First-principles data

At the r2SCAN+rVV10 level, Sr2CaAuN [P4/mmm] shows a mean atoms-in-molecules (AIM) basin volume for Sr of 20.4 Å³, a mean atoms-in-molecules (AIM) basin volume for Ca of 15.8 Å³, a mean atoms-in-molecules (AIM) basin volume for Au of 49.7 Å³ and a mean atoms-in-molecules (AIM) basin volume for N of 20.3 Å³.

At the r2SCAN+rVV10 level, monoclinic C19H11Cl2F3N4O [Cc] shows a mean atoms-in-molecules (AIM) basin volume for C of 9.7 Å³, a mean atoms-in-molecules (AIM) basin volume for H of 5.9 Å³, a mean atoms-in-molecules (AIM) basin volume for O of 17.3 Å³, a mean atoms-in-molecules (AIM) basin volume for N of 15.4 Å³, a mean atoms-in-molecules (AIM) basin volume for Cl of 29.9 Å³ and a mean atoms-in-molecules (AIM) basin volume for F of 15.5 Å³.